Simulation summary

crystal	system	theory	remark	result
a-Nb₂₈.₅₇O₇₁.₄₃	Hf(Nb) defect	HSE06 hybrid DFT	this method missed its lab check; a learned potential made the glass	standard deviation over sites of the vertical level above valence band (charge 0 to -1) 0.29 eV
a-Hf₁₈.₁₈N₁₈.₁₈O₄₅.₄₅Si₁₈.₁₈	W(Hf) defect	HSE06 hybrid DFT	this method missed its lab check in oxides; a learned potential made the glass; only 3 of 6 sites gave a value	standard deviation over sites of the vertical level above valence band (charge 0 to -1) 0.05 eV
a-O₇₁.₄₃Ta₂₈.₅₇	As(Ta) defect	HSE06 hybrid DFT	this method missed its lab check; a learned potential made the glass	standard deviation over sites of the vertical level above valence band (charge +1 to 0) 0.23 eV; standard deviation over sites of the vertical level above valence band (charge -1 to 0) 0.54 eV; standard deviation over sites of the vertical level above valence band (charge -1 to -2) 0.41 eV; standard deviation over sites of the vertical level above valence band (charge -2 to -1) 0.36 eV
a-N₁₈.₁₈O₄₅.₄₅Si₃₆.₃₆	V(O) defect	HSE06 hybrid DFT	this method missed its lab check in oxides; a learned potential made the glass; HSE06 spreads holes too much in silica	standard deviation over sites of the vertical level above valence band (charge +2 to +1) 0.57 eV; standard deviation over sites of the vertical level above valence band (charge +1 to 0) 0.69 eV; standard deviation over sites of the vertical level above valence band (charge -1 to 0) 1.15 eV; standard deviation over sites of the vertical level above valence band (charge -2 to -1) 0.76 eV
a-Al₄₀O₆₀	Eu(Al) defect	HSE06 hybrid DFT	this method missed its lab check; a learned potential made the glass	standard deviation over sites of the vertical level above valence band (charge 0 to -1) 0.26 eV; standard deviation over sites of the vertical level above valence band (charge -1 to 0) 0.21 eV
amorphous HfSiO4	Zr on Si's site	HSE06 hybrid DFT	this method missed its lab check; a learned potential made the glass; only 2 of 6 sites gave a value	standard deviation over sites of the vertical level above valence band (charge -1 to 0) 0.26 eV
a-O₆₆.₆₇Ti₃₃.₃₃	N(O) defect	HSE06 hybrid DFT	this method missed its lab check; a learned potential made the glass	standard deviation over sites of the vertical level above valence band (charge 0 to +1) 0.26 eV; standard deviation over sites of the vertical level above valence band (charge 0 to -1) 0.19 eV; standard deviation over sites of the vertical level above valence band (charge -1 to 0) 0.12 eV
a-Si₀.₄₂₈₆N₀.₅₇₁₄	Li(Si) defect	HSE06 hybrid DFT	this method missed its lab check in oxides; a learned potential made the glass	standard deviation over sites of the vertical level above valence band (charge -2 to -3) 0.49 eV; standard deviation over sites of the vertical level above valence band (charge -3 to -2) 0.85 eV